Formula & Symmetry & System & Theory & Remark & Result \\
\hline
orthorhombic N$_2$SiZn & - & +4.5% shear strain between [001] and [100] & DFT (PBEsol) & - & hole effective mass (harmonic mean over directions) 1.220 m0; strain energy per atom 6.149 meV per atom; shear stress 4.249 GPa \\
Ag$_2$AlInS$_3$Se & P1 & - & mTASK & - & hole effective mass (harmonic mean over directions) 0.957 m0 \\
GaHg$_2$RbTe$_4$ & I222 & - & MGGAC & - & hole effective mass (harmonic mean over directions) 1.097 m0 \\
BrClILa & P$\bar{1}$ & 2 + 2 superlattice & revTPSS & - & hole effective mass (harmonic mean over directions) 1.261 m0 \\
Al$_2$Ca$_2$Se$_5$ & Ima2 & - & DFT-LDA & doubtful & hole effective mass (harmonic mean over directions) 0.516 m0 \\
AgPt$_2$S$_3$ & P$\bar{3}$m1 & - & LMBJ & - & hole effective mass (harmonic mean over directions) 0.876 m0 \\
BrLaO$_4$Sb$_2$ & P4/mmm & - & DFT (r2SCAN) & - & hole effective mass (harmonic mean over directions) 0.805 m0 \\
Br$_2$O$_6$Sr & C2/c & on the lattice of BaO6Br2 & AM05 & doubtful & hole effective mass (harmonic mean over directions) 3.711 m0 \\
FrNbRb$_2$Te$_4$ & I$\bar{4}$2m & - & DFT (PBEsol) & - & hole effective mass (harmonic mean over directions) 0.788 m0 \\
NaO$_5$PZr & C2/c & - & DFT (PBEsol) & doubtful & hole effective mass (harmonic mean over directions) 0.862 m0 \\
Ga5P4Sb & I-4 & - & DFT (r2SCAN) & - & hole effective mass (harmonic mean over directions) 0.202 m0 \\
Cd$_3$PbSeTe$_3$ & R3m & - & DFT (r2SCAN) & - & hole effective mass (harmonic mean over directions) 0.526 m0 \\
tetragonal scheelite BiO$_4$V & - & +0.8% biaxial strain in the (001) plane & DFT (r2SCAN) & - & hole effective mass (harmonic mean over directions) 1.152 m0; strain energy per atom 1.143 meV per atom; half-trace of the in-plane stress tensor (compression negative) 1.784 GPa \\
Ga2Sb2TeS3Se2 & P1 & - & DFT (PBEsol) & - & hole effective mass (harmonic mean over directions) 0.491 m0; G$_{VRH}$ 10.45 GPa; Hill Young's modulus E$_H$ 27.10 GPa; ν$_H$ 0.296; polycrystalline longitudinal sound velocity 2.807 km/s \\
Al$_3$As$_2$Sb & P6$_3$mc & - & DFT (r2SCAN) & - & hole effective mass (harmonic mean over directions) 0.277 m0 \\
LaO$_6$Sc$_3$ & Imm2 & -0.5% biaxial strain in the (010) plane & DFT (PBEsol) & - & hole effective mass (harmonic mean over directions) 1.048 m0; strain energy per atom 0.730 meV per atom; half-trace of the in-plane stress tensor (compression negative) -1.676 GPa \\
As$_3$F$_3$Ga$_4$ & Cm & - & DFT (r2SCAN) & doubtful: the cells may differ in a second way, such as a distortion that only some of them made, so their differences needn't come from the stated change & hole effective mass (harmonic mean over directions) 0.189 m0 \\
CaMgZr2O6 & Pmn21 & - & DFT (r2SCAN) & - & hole effective mass (harmonic mean over directions) 0.926 m0 \\
H$_3$Se$_2$ & P1 & at 3 GPa & rev-vdW-DF2 & - & hole effective mass (harmonic mean over directions) 0.781 m0 \\
Pb$_2$S$_3$Zn & Immm & - & mBJ & doubtful & hole effective mass (harmonic mean over directions) 0.347 m0 \\
Al$_3$As$_2$In$_4$P$_5$ & R3m & - & DFT (PBEsol) & - & hole effective mass (harmonic mean over directions) 0.196 m0; G$_{VRH}$ 35.07 GPa; Hill Young's modulus E$_H$ 90.25 GPa; elastic stiffness coefficient c$_{11}$ 123.8 GPa; elastic stiffness coefficient c$_{12}$ 46.76 GPa \\
O$_3$Te & C2/m & atomically thin sheet, 1 layer & r²SCAN+D3(BJ) & - & hole effective mass (harmonic mean over directions) 4.650 m0 \\
C$_5$H$_{12}$S$_4$ & I$\bar{4}$ & - & hybrid DFT (HSE06) & doubtful & hole effective mass (harmonic mean over directions) 3.281 m0 \\
O$_4$Pb$_3$ & Pbam & at 3 GPa & DFT (r2SCAN) & - & hole effective mass (harmonic mean over directions) 0.406 m0 \\